DFT results

1. SrSWO6 in P3: HSE volume of the unit cell 132.3 Å³, number of formula units Z 1, volume per atom 14.70 Å³
2. Rh3Mg2In in P4/mmm: GGA-PBEsol volume of the unit cell 91.09 Å³, number of atoms in the cell 6
3. YTiO3 in Cc, #9: r²SCAN+U volume of the unit cell 765.0 Å³, number of atoms in the cell 60
4. Au8In2Bi in P-1: r²SCAN volume of the unit cell (Z = 1) 222.6 Å³